rhombohedral Sr4Se3 [R-3m, no. 166], using the Ca4Se3 cell parameters by rev-vdW-DF2 -> density of electronic states g(E) within roughly 0.2 eV on either side of the Fermi level 0.308 states/eV per atom
triclinic Eu2VF8 [P-1, no. 2] by DFT-HSE06 -> maximum absolute site-projected moment within Eu spheres 6.32 μ_B, maximum absolute site-projected moment within V spheres 1.51 μ_B
monoclinic CaYAuTe3 [P21/m, no. 11] by DFT-HSE06 -> calculated smallest direct gap 0.88 eV, calculated band gap with SOC 0.65 eV, calculated direct gap E_g,dir with spin-orbit coupling included 0.78 eV
Sr8P2N3 [C2/m] by r2SCAN+rVV10 -> per-atom electron population of the occupied P(3p) states 4.9, barycentre of the filled part of the P 3p band referenced to the Fermi energy -1.98 eV, per-atom electron population of the occupied N(2p) states 4.8, barycentre of the filled part of the N 2p band referenced to the Fermi energy -1.85 eV
orthorhombic lutetium monosilicide [Cmcm, no. 63] by r2SCANh -> ΔE_f -0.9 eV atom⁻¹
trigonal NiIr2O6 [P321, no. 150] by r2SCAN+U -> calculated E_g 0.0 eV
Ti2Pt2GeSi [P-4m2], -2.4% biaxial strain in the (001) plane by DFT-PBEsol -> volume per atom 17 Å^3/atom
tetragonal Heusler Rh2FeSb by DFT-r2SCAN -> density of states at the Fermi level with spin-orbit coupling 0.48 per eV per atom
hexagonal SmGa2 [P6/mmm, no. 191] by DFT-r2SCAN (remark: 4f moments left out) -> magnetization M 0.0 μB per atom
rhombohedral AgCu [R-3m, no. 166], +1.5% [0001] uniaxial strain, lateral dimensions fixed by DFT-r2SCAN -> average nearest-neighbour interatomic distance 2.735 Å, d_min(Ag–first shell) 2.735 Å, distance from Ag to its farthest first-shell neighbor 2.777 Å
monoclinic ZrO2 [P21/c], Al on Zr's site next to Ca on Zr's site by DFT-r2SCAN (remark: the host may rearrange around Al_Zr–Ca_Zr(+1); a lower state of Al_Zr–Ca_Zr(+1) may be missing; the host may rearrange around Al_Zr–Ca_Zr(0)) -> (+/0) level relative to the valence band maximum -0.31 eV
tetragonal MnPd4Au4 [I4/mmm, no. 139] by DFT-r2SCAN -> saturation magnetization 0.37 T, degree of spin polarisation at the Fermi energy -12 %
trigonal Na2CeP2 [P-3m1, no. 164] by DFT-r2SCAN -> principal EFG component V_zz at the Na site 0.127 ×10²¹ V/m², electric field gradient asymmetry η at the sodium nucleus 0.00, magnitude of e²qQ/h at the Na site 0.318 MHz, max. NQR freq. (Na) 0.159 MHz, principal EFG component V_zz at the Ce site 9.25 ×10²¹ V/m², electric field gradient asymmetry η at the cerium nucleus 0.00
Sr8SbP4 [C2/m] by r2SCAN+rVV10 -> Sr-4d N(E_F) per eV per Sr atom 0.091, Sb-5s N(E_F) per eV per Sb atom 0.006, Sb-5p N(E_F) per eV per Sb atom 0.093, P-3p N(E_F) per eV per P atom 0.041
triclinic C16H12Cl2N4Zn [P-1, no. 2] by r2SCAN+rVV10 -> volume per atom 11 Å^3/atom
TiRhAu [Cmcm] by DFT-r2SCAN -> unscreened free-carrier plasma energy ħω_p 3.64 eV, smallest eigenvalue of the unscreened plasma frequency tensor 2.93 eV, lowest plasmon energy 11.70 eV, solar absorptance at zero transmittance 44 %, T_lum (film thickness 10 nm) 16 %, width of the photon-energy range with hyperbolic dispersion 0.00 eV